DFT results

- Zr3Rh7Si4 (C2/m): DFT-r2SCAN mean Bader atomic volume of zirconium 13.2 Å3, mean Bader atomic volume of rhodium 17.7 Å3, mean Bader atomic volume of silicon 12.1 Å3
- YScSb2 (Pmmn): r²SCAN+rVV10 mean Bader atomic volume of yttrium 16.5 Å3, mean Bader atomic volume of scandium 12.5 Å3, mean Bader atomic volume of antimony 40.2 Å3
- F6 Fe1 K1 Rb2 (Fm-3m): r²SCAN+U mean Bader atomic volume of rubidium 26.8 Å3, mean Bader atomic volume of potassium 17.3 Å3, mean Bader atomic volume of iron 7.1 Å3, mean Bader atomic volume of fluorine 16.1 Å3
- Ge2 La1 Ni1 (Cmcm): DFT-r2SCAN mean Bader atomic volume of lanthanum 21.6 Å3, mean Bader atomic volume of nickel 14.5 Å3, mean Bader atomic volume of germanium 20.6 Å3